Calculated properties

cubic PuB6 in #221; r2SCAN; conventional cell volume 69.58 Å³; number of formula units Z 1; volume per atom 9.940 Å³
BaSrAgAs in F-43m; r2SCAN; unit cell volume 485.2 Å³; number of formula units Z 4; volume per atom 30.33 Å³
tetragonal NdNi2Sb2 in #129; PBE; unit cell volume (Z = 2) 200.4 Å³
orthorhombic YGa in #63; MS2; cell volume V 189.0 Å³; number of atoms in the cell 8
stannite-type Cu2CdGeTe4; HSE06; volume of the unit cell (16 atoms) 462.5 Å³
monoclinic CsKLi2ZrTe4 in #3; HSE06; cell volume V 336.7 Å³; number of formula units Z 1
tetragonal K2AmP4O12 in #82; r2SCAN; cell volume V 563.9 Å³; number of atoms in the cell 38
monoclinic SiCO4 in #4; PET-MAD-S 1.6 (machine-learned potential); unit-cell volume (Z = 2) 126.6 Å³
orthorhombic SnGeSe2 in #26; rev-vdW-DF2; unit cell volume 202.6 Å³; number of formula units Z 2
tetragonal HfZrAg in #107; optB88-vdW; volume of the unit cell 126.8 Å³; number of formula units Z 2
Ca2HgNP in P4/mmm; PET-OMAD-S (machine-learned potential); unit cell volume (5 atoms) 96.43 Å³; volume per atom 19.29 Å³
orthorhombic La6In2GaGe in #22; HSE06; volume of the unit cell (40 atoms) 1212 Å³
rock-salt BaS; PET-OMat-S (machine-learned potential); conventional cell volume (8 atoms) 269.3 Å³
tetragonal CuNi2AlTe4 in #82; BEEF-vdW; unit cell volume 421.1 Å³; number of atoms in the cell 16
tetragonal Mo4CrMn3 in #123; r2SCAN (remark: doubtful); unit cell volume (Z = 1) 112.8 Å³
V2Al3 in C2/m; HSE12; volume of the conventional unit cell (Z = 2) 141.5 Å³
monoclinic InAuS3 in #15; PET-MAD-S 1.6+D3(BJ) (machine-learned potential); unit cell volume (20 atoms) 430.8 Å³
Ca2SiSe4 in Pnma; r2SCAN; cell volume (28 atoms) 794.6 Å³
monoclinic LaCuF5 in #15; r2SCAN; unit cell volume (Z = 4) 452.2 Å³
monoclinic Li4(O2)3 in #9; r2SCAN; cell volume V (Z = 4) 370.0 Å³
orthorhombic Ba3O2Te in #59; r2SCAN+rVV10; unit cell volume 337.8 Å³; number of atoms in the cell 12
monoclinic Pd7Ag3 in #12; r2SCAN; cell volume 311.2 Å³; number of formula units Z 2
CaPb5 in Cmmm; r2SCAN; unit cell volume 728.9 Å³; number of atoms in the cell 24
monoclinic Hf2Zr3C5 in #12; r2SCAN; unit-cell volume 256.8 Å³; number of formula units Z 2
phenacite-type Ge3N4; PET-OMAD-S+D3(BJ) (machine-learned potential); volume of the conventional unit cell 170.9 Å³; number of formula units Z 2
trigonal SrMgCu2Zn2 in #164; OFR2; unit-cell volume (6 atoms) 113.2 Å³
orthorhombic AsSI in #62; PET-OMat-S+D3(BJ) (machine-learned potential); cell volume 320.2 Å³; number of atoms in the cell 12
cubic HfCo5 in #216; PET-OMat-S (machine-learned potential); unit-cell volume (Z = 4) 301.8 Å³
Mg4HgZnO6 in P-3m1; SevenNet-0+D3(BJ) (machine-learned potential); unit cell volume (12 atoms) 123.0 Å³; volume per atom 10.25 Å³
CuCl2 in P21/c; r2SCAN; unit-cell volume 119.8 Å³; number of formula units Z 2; volume per atom 19.96 Å³
cubic BaZrIrAl in #216; rSCAN; unit cell volume 334.1 Å³; number of atoms in the cell 16
orthorhombic CaBeO2 in #33; r2SCAN; unit cell volume (Z = 4) 173.8 Å³